Compound; Symmetry; Theory; Result
CeNaS4Sr2; #10; r2SCAN+rVV10; "volume of the conventional unit cell 205.8 Å³; number of formula units Z 1"
CaIn6Sc; #123; PET-OMat-S (machine-learned potential); conventional cell volume (8 atoms) 201.1 Å³
AuCu II; -; revTPSS; conventional cell volume (40 atoms) 567.6 Å³
Sb3ZnZr5; #193; r2SCAN; "cell volume (Z = 2) 377.6 Å³; volume per atom 20.98 Å³"
CaS3; Aea2; HSE06; "volume of the conventional unit cell 362.0 Å³; number of formula units Z 4"
stannite Ag2CdS4Sn; -; HSE06; "volume of the unit cell (16 atoms) 396.5 Å³; volume per atom 24.78 Å³"
Al5B2P2Sb5; #160; PET-MAD-S 1.6 (machine-learned potential); "unit cell volume (hexagonal axes) 997.9 Å³; number of formula units Z 3"
AlIn3N4; #215; optB88-vdW; unit cell volume (8 atoms) 118.1 Å³